W2Re2SSe7 (P1, no. 1), neutral W antisite on the Se site (site 3 of 7), relative to the pure elements, supercell of 24 atoms by PET-MAD-S 1.6 (machine-learned potential) (remark: doubtful: it includes the strain energy of another functional's geometry) => defect formation enthalpy ΔHf 4.16 eV
Na3Ba3PBi2 (P31m, no. 157), neutral F in an interstitial position, relative to the pure elements, supercell of 27 atoms by r2SCAN+rVV10 => defect formation enthalpy ΔHf -4.36 eV
BaCaZnTe3 (Cmcm, no. 63), neutral Ba vacancy, relative to the pure elements, supercell of 36 atoms by DFT-LDA (remark: doubtful: it includes the strain energy of another functional's geometry) => defect formation enthalpy ΔHf 6.12 eV
Ge2O3, neutral Ge vacancy (3-fold site) in a sheet, Ge-rich limit, 30-atom supercell by optB88-vdW => defect formation enthalpy ΔHf 3.50 eV